First-principles data

With r2SCAN, we obtain for Mg14NbCu (P-6m2) a magnetic moment of 0.00 μB per atom.
With r2SCAN+rVV10, we obtain for Bi$_2$Tl$_4$Cs (Pnnm, orthorhombic) a shear modulus of 6 GPa and a Young's modulus of 16 GPa.
With HSE06, we obtain for AlRuCl$_6$ (R-3m, rhombohedral) (-2% uniaxial strain along [0001]) (remark: not the ground state) a computed band gap of 2.19 eV.
With r2SCAN, we obtain for the Co$_3$Mn$_5$(110) surface (Cmmm, orthorhombic) (terminated by half a layer of Mn over Co) a work function of 3.89 eV.
With r2SCAN+rVV10, we obtain for C6H24Cl6N3Sb (P-1) a computed least direct gap of 3.95 eV and a computed band gap with spin-orbit coupling of 3.86 eV.
With r2SCAN, we obtain for GaCr$_2$N (P6$_3$/mmc, hexagonal) a states at the Fermi level of 0.48 per eV per atom.
Calculations on NpRbTeSe (R3m, rhombohedral) with r2SCAN+rVV10 yield an energy above hull of 28 meV/atom, a cohesive energy of 4.32 eV/atom, a density of 6.19 g/cm³ and a formation energy with spin-orbit coupling of -1.530 eV/atom.
Calculations on InSbO4 (P21/c) with r2SCAN yield an elastic constant (C44) of 128 GPa, an elastic constant (C55) of 92.9 GPa, an elastic constant (C66) of 152 GPa, an elastic constant (C15) of 43.6 GPa, an elastic constant (C25) of -9.0 GPa and an elastic constant (C35) of 37.4 GPa.
With r2SCAN, we obtain for IrSrP (P2$_1$3, cubic) a plasma energy of 2.6 eV, a root mean square Fermi speed of 0.51 ×10⁶ m/s, a coupling weighted logarithmic mean phonon energy of 18 meV, a coupling weighted root mean square phonon energy of 26 meV, a lambda times mean square phonon energy of 170 meV² and a phonon energy below which half of lambda lies of 17 meV.
Calculations on Zn2SnO4 (P4122) with r2SCAN yield a mean phonon frequency (Zn) of 179 cm-1, a mean phonon frequency (Sn) of 212 cm-1 and a mean phonon frequency (O) of 447 cm-1.
Calculations on Fe$_{14}$O$_{15}$ (P-1, triclinic) with r2SCAN+U yield an isochoric specific heat at 298 K of 0.586 J/(g K).
With r2SCAN + spin-orbit coupling, we obtain for MnRa$_2$B$_6$O$_{12}$ (R-3, rhombohedral) a magnetic anisotropy constant of 0.021 MJ/m³, a magnetic anisotropy energy of 0.033 meV per magnetic atom and a spin magnetisation of 0.23 T.